Calculated properties

* Cs4Li4Cu2Ga2Se5S3 (P1): r²SCAN unit cell volume 500.6 Å³, number of formula units Z 1
* Ag1 Cl5 Na4 (R-3m, no. 166): r²SCAN unit cell volume (hexagonal axes, 30 atoms) 657.5 Å³
* Cr2 Nb16 O14 Ti1 V1 (P4/mmm, no. 123): GGA-PBEsol unit cell volume (Z = 1) 422.6 Å³
* N2 Sc1 Zr1 (P4/mmm, no. 123): r²SCAN cell volume V 46.76 Å³, number of atoms in the cell 4
* Ge4 P4 Ru1 (P1, no. 1): vdW-DF3-opt2 conventional cell volume (Z = 1) 163.7 Å³
* Co1 Ge2 Tm1 (Cmcm, no. 63): r²SCAN unit cell volume 272.5 Å³, number of atoms in the cell 16, volume per atom 17.03 Å³
* Y3In5N8 (Cmm2): DFT-LDA unit cell volume 411.4 Å³, number of formula units Z 2
* C1 N1 Ti4 V2 (P-3m1, no. 164): HSE volume of the conventional unit cell (Z = 1) 102.6 Å³
* BaSr3Ca2Mo2O12 (R3m): r²SCAN unit cell volume (hexagonal axes) 855.6 Å³, number of formula units Z 3
* Fe2 In1 Y2 (P2/m, no. 10): SOGGA11 cell volume (5 atoms) 110.1 Å³
* α-Sn (Fd-3m): MACE-MPA-0 (machine-learned potential) unit cell volume (8 atoms) 286.4 Å³
* Au3 I8 Rb3 (C2/c, no. 15): r2SCAN+rVV10 unit cell volume 2162 Å³, number of formula units Z 4
* Hf1 Ir2 Y1 (P4/mmm, no. 123): DFT-LDA unit-cell volume 71.16 Å³, number of atoms in the cell 4
* Cs2MgI4 (I4/mmm): PET-OMAD-S (machine-learned potential) cell volume (Z = 2) 622.0 Å³
* CaCu5-type SrCu5: r²SCAN unit-cell volume 94.06 Å³, number of formula units Z 1
* In1 Te1 (R-3m, no. 166): r2SCAN+D3(BJ) volume of the conventional unit cell (hexagonal axes, 12 atoms) 433.3 Å³
* Cu (Fm-3m): SevenNet-0 (machine-learned potential) unit cell volume 47.15 Å³, number of atoms in the cell 4
* Al4 As1 N3 (Pmm2, no. 25): GGA-PBEsol unit cell volume (Z = 1) 100.6 Å³, volume per atom 12.57 Å³
* As3 Cr3 La1 (P21/m, no. 11): r2SCAN+rVV10 unit cell volume 281.0 Å³, number of atoms in the cell 14
* Nb2 O12 Zr5 (Imm2, no. 44): r²SCAN volume of the unit cell (Z = 2) 501.2 Å³
* Br4 Cl2 Cs1 Li1 Sn1 (C2, no. 5): HSE volume of the unit cell (18 atoms) 658.2 Å³
* MgMn6Ge6 (Cmmm): r²SCAN volume of the conventional unit cell 392.1 Å³, number of atoms in the cell 26
* Ba2 Hf1 O6 Zr1 (P4/mmm, no. 123): DFT-LDA volume of the unit cell 140.5 Å³, number of atoms in the cell 10
* Mg3Zn3S4Te2 (P3m1): r²SCAN unit cell volume (12 atoms) 289.9 Å³, volume per atom 24.16 Å³
* Ag1 Cu2 H4 Rb1 (F-43m, no. 216): GGA-PBEsol volume of the conventional unit cell 406.1 Å³, number of formula units Z 4
* As1 Pt1 Sr1 (Fdd2, no. 43): HSE unit cell volume (Z = 8) 554.6 Å³
* Tm2Ir2Cu (Immm): r²SCAN unit cell volume 187.2 Å³, number of formula units Z 2, volume per atom 18.72 Å³
* Al2 Cs1 Li1 Zn10 (I4/m, no. 87): r2SCAN+rVV10 unit cell volume 926.8 Å³, number of formula units Z 4
* TiWN (P3m1): GGA-PBEsol unit-cell volume (3 atoms) 35.83 Å³, volume per atom 11.94 Å³
* Cu1 O7 P2 Zn1 (C2/m, no. 12): GGA-PBEsol (remark: not the ground state) unit-cell volume (Z = 4) 478.7 Å³
* Au1 Cu1 O4 Rb2 (Amm2, no. 38): MACE-MPA-0 (machine-learned potential) unit cell volume 348.3 Å³, number of formula units Z 2, volume per atom 21.77 Å³
* F3 Sb1 (R3m, no. 160): r2SCAN+D3 volume of the unit cell (hexagonal axes, 12 atoms) 195.2 Å³, volume per atom 16.27 Å³